| Formula | Symmetry | System | Functional | Remark | Result |
|---|---|---|---|---|---|
| Sn2TeAt2 | R-3m | at T = 300 K | r2SCAN+rVV10 | - | κ_ph 0.97 W/mK; lattice contribution to thermal conductivity in the isotopically pure limit 0.98 W/mK; lattice thermal conductivity κ_L for 100 nm grains 0.79 W/mK; lattice thermal diffusivity 0.91 mm²/s; C_V per unit volume 1.07 MJ/(m³ K); heat-capacity-weighted relative anharmonic linewidth (% of phonon frequency) 6.0 |
| NaBiCu2F8 | I422 | at 300 K | r²SCAN | - | κ_ph 1.4 W/mK; lattice contribution to thermal conductivity in the isotopically pure limit 1.4 W/mK; lattice thermal conductivity κ_L for 100 nm grains 1.3 W/mK; lattice thermal diffusivity 0.50 mm²/s; C_V per unit volume 2.83 MJ/(m³ K); heat-capacity-weighted relative anharmonic linewidth (% of phonon frequency) 6.3 |
| NbSmNaKO5 | P4/nmm | at T = 300 K | r²SCAN | - | κ_ph 2.9 W/mK; lattice contribution to thermal conductivity in the isotopically pure limit 2.9 W/mK; lattice thermal conductivity κ_L for 100 nm grains 2.1 W/mK; lattice thermal diffusivity 1.3 mm²/s; C_V per unit volume 2.26 MJ/(m³ K); heat-capacity-weighted relative anharmonic linewidth (% of phonon frequency) 4.7 |
| ordered Sr0.25Ca0.75Te | Cmmm | at T = 600 K | r2SCAN+rVV10 | - | κ_ph 3.5 W/mK; lattice contribution to thermal conductivity in the isotopically pure limit 3.5 W/mK; lattice thermal conductivity κ_L for 100 nm grains 2.3 W/mK; lattice thermal diffusivity 2.8 mm²/s; C_V per unit volume 1.24 MJ/(m³ K); heat-capacity-weighted relative anharmonic linewidth (% of phonon frequency) 3.6 |
| benitoite-type TiBaSi3O9 | - | at T = 600 K | r²SCAN | - | κ_L,a 1.7 W/mK; LTC along the b-axis 1.7 W/mK; lattice thermal conductivity along the c axis 2.7 W/mK |
| In4AgSbSe8 | R3m | at T = 300 K | r2SCAN+rVV10 | metallic, and in good metals electrons carry most of the heat; the lattice part leaves out scattering by electrons, so may be too high | κ_ph 1.1 W/mK; lattice contribution to thermal conductivity in the isotopically pure limit 1.1 W/mK; lattice thermal conductivity κ_L for 100 nm grains 0.78 W/mK; lattice thermal diffusivity 0.72 mm²/s; C_V per unit volume 1.49 MJ/(m³ K); heat-capacity-weighted relative anharmonic linewidth (% of phonon frequency) 5.1 |
| V3MoS8 | Cm | at 600 K | r2SCAN+rVV10 | metallic, and in good metals electrons carry most of the heat; the lattice part leaves out scattering by electrons, so may be too high | κ_ph 16 W/mK; lattice contribution to thermal conductivity in the isotopically pure limit 16 W/mK; lattice thermal conductivity κ_L for 100 nm grains 11 W/mK; lattice thermal diffusivity 7.1 mm²/s; C_V per unit volume 2.26 MJ/(m³ K); heat-capacity-weighted relative anharmonic linewidth (% of phonon frequency) 1.0 |
| SrCr2O4 | Pmmn | at 300 K | r2SCAN+U | - | κ_L,a 17 W/mK; LTC along the b-axis 8.7 W/mK; lattice thermal conductivity along the c axis 20 W/mK |
| zircon-type hafnium(IV) silicate | - | at T = 600 K | r²SCAN | - | κ_L,a 9.1 W/mK; LTC along the b-axis 9.1 W/mK; lattice thermal conductivity along the c axis 10 W/mK |
| GaCuAgF6 | C2/c | at T = 300 K | r²SCAN | - | κ_ph 1.2 W/mK; lattice contribution to thermal conductivity in the isotopically pure limit 1.2 W/mK; lattice thermal conductivity κ_L for 100 nm grains 1.1 W/mK; lattice thermal diffusivity 0.46 mm²/s; C_V per unit volume 2.61 MJ/(m³ K); heat-capacity-weighted relative anharmonic linewidth (% of phonon frequency) 6.1 |
| LiVP2O7 | P21 | at 600 K | r2SCAN+U | - | κ_ph 2.7 W/mK; lattice contribution to thermal conductivity in the isotopically pure limit 2.7 W/mK; lattice thermal conductivity κ_L for 100 nm grains 2.2 W/mK; lattice thermal diffusivity 0.91 mm²/s; C_V per unit volume 3.00 MJ/(m³ K); heat-capacity-weighted relative anharmonic linewidth (% of phonon frequency) 3.8 |
| ZnMnIn4S8 | Cm | at 300 K | r2SCAN+rVV10 | - | κ_L,a 1.6 W/mK; LTC along the b-axis 6.6 W/mK; lattice thermal conductivity along the c axis 6.4 W/mK |